CsCl-type PdAl
functional: PET-OMAD-S (machine-learned potential)
linear CTE α_avg (300 K): 14.62 ppm/K
mean Gruneisen parameter ⟨γ⟩ (300 K): 2.467
Cp (300 K): 47.80 J/(mol K)
entropy at 298.15 K: 65.16 J/(mol K)

Nb3WO8 in No. 221, +1.6% uniaxial strain parallel to [111]
functional: PBEsol+DMFT
γel: 115.46 mJ/(mol K²)

CaNiGe in No. 129
functional: DFT (r2SCAN)
vibrational entropy S_vib at T = 50 K: 10.2 J/(mol K)
vibrational entropy S_vib at T = 100 K: 34.5 J/(mol K)
vibrational entropy S_vib at T = 200 K: 75.6 J/(mol K)
vibrational entropy S_vib at T = 298 K: 102.9 J/(mol K)
vibrational entropy S_vib at T = 600 K: 153.9 J/(mol K)
vibrational entropy S_vib at T = 1000 K: 191.7 J/(mol K)

Y12Co5Bi in Immm
functional: DFT (r2SCAN)
E_above_hull: 0.0 meV atom⁻¹
E_coh: 4.40 eV/atom
electronic DOS g(EF): 0.53 per eV per atom
unrenormalised electronic heat capacity coefficient: 22.3 mJ/(mol K²)
mass density: 5.76 g/cm3
spin-orbit-corrected formation energy per atom: -0.207 eV/atom

YMgPdIn in No. 216
functional: DFT (r2SCAN)
E_above_hull: 118 meV atom⁻¹
E_coh: 3.68 eV/atom
electronic DOS g(EF): 0.51 per eV per atom
unrenormalised electronic heat capacity coefficient: 4.80 mJ/(mol K²)
mass density: 6.53 g/cm3

Li3Ca2PtO6 in C2/m
functional: DFT (r2SCAN)
E_above_hull: 39 meV atom⁻¹
E_coh: 4.67 eV/atom
electronic DOS g(EF): 0.21 per eV per atom
unrenormalised electronic heat capacity coefficient: 6.0 mJ/(mol K²)
mass density: 4.83 g/cm3
spin-orbit-corrected formation energy per atom: -2.052 eV/atom

Sc5CoGa4 in P4/mmm, (110) surface, 4.5 Å film
functional: PBEsol+DMFT
γel: 20.64 mJ/(mol K²)

Rh3Pt8Cu2 in No. 2
functional: DFT (r2SCAN)
E_above_hull: 49 meV atom⁻¹
E_coh: 5.40 eV/atom
electronic DOS g(EF): 1.40 per eV per atom
unrenormalised electronic heat capacity coefficient: 43.0 mJ/(mol K²)
mass density: 17.68 g/cm3
spin-orbit-corrected formation energy per atom: -0.049 eV/atom

ordered Sn0.5Ge0.5O2 in No. 65
functional: DFT (r2SCAN)
lowest optical-branch frequency at the BZ center (negative for an imaginary mode): 133.1 cm-1
linear CTE α_avg (300 K): 4.082 ppm/K
mean Gruneisen parameter ⟨γ⟩ (300 K): 1.004
Cp (300 K): 53.64 J/(mol K)
entropy at 298.15 K: 47.55 J/(mol K)

tungsten-molybdenum-silicon glass (50 at.% W, 31 at.% Mo and 19 at.% Si)
functional: DFT (r2SCAN)
remark: a learned potential made the glass
vibrational entropy S_vib at room temperature: 3.93 k_B per atom
ZPE: 34.4 meV atom⁻¹

TiVN in No. 65
functional: PBEsol+DMFT
γel: 7.503 mJ/(mol K²)

ScRu2P2 in No. 139
functional: PBEsol+DMFT
γel: 4.400 mJ/(mol K²)

TlSbH2Cl8 in No. 2
functional: r²SCAN+rVV10
isochoric molar heat capacity at 50 K: 115 J/(mol K)
isochoric molar heat capacity at 100 K: 181 J/(mol K)
isochoric molar heat capacity at 200 K: 241 J/(mol K)
isochoric molar heat capacity at 298 K: 262 J/(mol K)
isochoric molar heat capacity at 600 K: 278 J/(mol K)
isochoric molar heat capacity at 1000 K: 286 J/(mol K)

LiCu2P2 in I4/mmm
functional: DFT (r2SCAN)
E_above_hull: 0.0 meV atom⁻¹
E_coh: 3.61 eV/atom
electronic DOS g(EF): 0.18 per eV per atom
unrenormalised electronic heat capacity coefficient: 2.15 mJ/(mol K²)
mass density: 4.61 g/cm3

BaCu2Sn2 in No. 12
functional: DFT (r2SCAN)
E_above_hull: 34 meV atom⁻¹
E_coh: 3.65 eV/atom
electronic DOS g(EF): 0.41 per eV per atom
unrenormalised electronic heat capacity coefficient: 4.90 mJ/(mol K²)
mass density: 6.81 g/cm3
spin-orbit-corrected formation energy per atom: -0.383 eV/atom

cubic barium fluoride (BaF2) in No. 225
functional: DFT (r2SCAN)
vibrational entropy S_vib at T = 50 K: 9.0 J/(mol K)
vibrational entropy S_vib at T = 100 K: 30.3 J/(mol K)
vibrational entropy S_vib at T = 200 K: 68.4 J/(mol K)
vibrational entropy S_vib at T = 298 K: 95.4 J/(mol K)
vibrational entropy S_vib at T = 600 K: 145.5 J/(mol K)
vibrational entropy S_vib at T = 1000 K: 183.3 J/(mol K)
experiment: standard entropy 96.7 J/(mol K) (298.15 K)

K2PaIrO6 in No. 225
functional: DFT (r2SCAN)
E_above_hull: 14 meV atom⁻¹
E_coh: 5.51 eV/atom
electronic DOS g(EF): 0.33 per eV per atom
unrenormalised electronic heat capacity coefficient: 7.8 mJ/(mol K²)
mass density: 7.08 g/cm3
spin-orbit-corrected formation energy per atom: -2.316 eV/atom

ScPd9Sb2 in No. 123
functional: DFT (r2SCAN)
E_above_hull: 30 meV atom⁻¹
E_coh: 4.38 eV/atom
electronic DOS g(EF): 0.37 per eV per atom
unrenormalised electronic heat capacity coefficient: 10.3 mJ/(mol K²)
mass density: 10.76 g/cm3
spin-orbit-corrected formation energy per atom: -0.537 eV/atom

Mn2Au6Zn in No. 136
functional: DFT (r2SCAN)
E_above_hull: 8 meV atom⁻¹
E_coh: 3.41 eV/atom
electronic DOS g(EF): 0.27 per eV per atom
unrenormalised electronic heat capacity coefficient: 5.67 mJ/(mol K²)
mass density: 15.1 g/cm3
spin-orbit-corrected formation energy per atom: -0.261 eV/atom

Mg2Pd4SnSb in No. 166
functional: DFT (r2SCAN)
E_above_hull: 25 meV atom⁻¹
E_coh: 3.83 eV/atom
electronic DOS g(EF): 0.34 per eV per atom
unrenormalised electronic heat capacity coefficient: 6.32 mJ/(mol K²)
mass density: 8.79 g/cm3
spin-orbit-corrected formation energy per atom: -0.619 eV/atom

Pd4Te in No. 43
functional: DFT (r2SCAN)
E_above_hull: 49 meV atom⁻¹
E_coh: 3.92 eV/atom
electronic DOS g(EF): 0.65 per eV per atom
unrenormalised electronic heat capacity coefficient: 7.65 mJ/(mol K²)
mass density: 11.09 g/cm3
spin-orbit-corrected formation energy per atom: -0.176 eV/atom
experiment: Pd4Te (primitive cubic): density 11.4 g/cm³ (pycnometry)

Zn3BeSe4 in No. 121
functional: DFT (r2SCAN)
vibrational entropy S_vib at T = 50 K: 28.8 J/(mol K)
vibrational entropy S_vib at T = 100 K: 88.8 J/(mol K)
vibrational entropy S_vib at T = 200 K: 188.0 J/(mol K)
vibrational entropy S_vib at T = 298 K: 258.4 J/(mol K)
vibrational entropy S_vib at T = 600 K: 390.4 J/(mol K)
vibrational entropy S_vib at T = 1000 K: 491.2 J/(mol K)

Ba3Pd4Ge2 in No. 12
functional: DFT (r2SCAN)
E_above_hull: 95 meV atom⁻¹
E_coh: 4.03 eV/atom
electronic DOS g(EF): 0.61 per eV per atom
unrenormalised electronic heat capacity coefficient: 12.96 mJ/(mol K²)
mass density: 7.23 g/cm3

BaNiN3 in C2/m
functional: DFT (r2SCAN)
isochoric molar heat capacity at 50 K: 31.0 J/(mol K)
isochoric molar heat capacity at 100 K: 55.5 J/(mol K)
isochoric molar heat capacity at 200 K: 82.5 J/(mol K)
isochoric molar heat capacity at 298 K: 96.5 J/(mol K)
isochoric molar heat capacity at 600 K: 112.0 J/(mol K)
isochoric molar heat capacity at 1000 K: 118.5 J/(mol K)